DFT results

Al$_{3}$In$_{2}$P$_{5}$ (space group I-4m2) was studied in r2SCAN, where its cell volume (20 atoms) equals 448.2 Å³. Within LDA, NaInTe2 (space group I4/mcm) is found to have a unit cell volume of 471.8 Å³ and a number of atoms in the cell of 16.